cubic Ag1 Cu2 Zr1 (Fm-3m, No. 225)
functional: DFT (PBE)
volume of the unit cell: 254.1 Å³
number of formula units Z: 4
volume per atom: 15.88 Å³

tetragonal Mo1 W7 (P4/mmm, No. 123)
functional: r2SCAN meta-GGA
cell volume V (8 atoms): 127.0 Å³

Se8IBr (P1)
functional: r²SCAN+rVV10
unit cell volume: 293.2 Å³
number of formula units Z: 1

rhombohedral Al3 O6 Ti1 (R3, No. 146)
functional: SevenNet-0 (machine-learned potential)
cell volume (hexagonal axes, 30 atoms): 278.6 Å³